## CdGeP2O8 in #12
DFT (r2SCAN) results
closest P–O contact distance: 1.50 Å
closest Ge–O contact distance: 1.82 Å
closest Cd–O contact distance: 2.19 Å

## VNbF6 in #2
r2SCAN+U results
closest Nb–F contact distance: 1.98 Å
closest V–F contact distance: 2.05 Å

## RhPoBr in #12
r2SCAN+rVV10 results
closest Rh–Br contact distance: 2.64 Å
closest Rh–Po contact distance: 2.65 Å

## CrNb2B2 in #127
DFT (r2SCAN) results
shortest B–B distance: 1.85 Å
closest Nb–B contact distance: 2.39 Å
closest Cr–B contact distance: 2.41 Å

## Ni4La3P4O2 in #139
DFT (r2SCAN) results
closest Ni–P contact distance: 2.24 Å
closest La–O contact distance: 2.35 Å
closest La–P contact distance: 3.17 Å

## IrAg2Cl6 in #148
r2SCAN+rVV10 results
closest Ir–Cl contact distance: 2.33 Å
closest Ag–Cl contact distance: 2.68 Å

## Pu2UK2S6 in #12
r2SCAN+rVV10 results
closest U–S contact distance: 2.70 Å
closest Pu–S contact distance: 2.78 Å
closest K–S contact distance: 3.20 Å

## Au4MnZr in #123
DFT (r2SCAN) results
shortest Au–Au distance: 2.78 Å
closest Mn–Au contact distance: 2.84 Å
closest Zr–Au contact distance: 2.90 Å

## AlCsPH in #186
DFT (r2SCAN) results
closest Al–H contact distance: 1.65 Å
closest Al–P contact distance: 2.41 Å
closest Cs–H contact distance: 2.84 Å

## ordered LaMg0.5Zn1.5Al2 in #115
DFT (r2SCAN) results
closest Zn–Al contact distance: 2.50 Å
closest Mg–Al contact distance: 2.69 Å
closest La–Zn contact distance: 3.30 Å

## RuTiGe in #189
DFT (r2SCAN) results
closest Ru–Ge contact distance: 2.44 Å
closest Ti–Ge contact distance: 2.67 Å

## Ag3YP2S8 in #15
DFT (r2SCAN) results
closest P–S contact distance: 2.03 Å
closest Ag–S contact distance: 2.54 Å
closest Y–S contact distance: 2.77 Å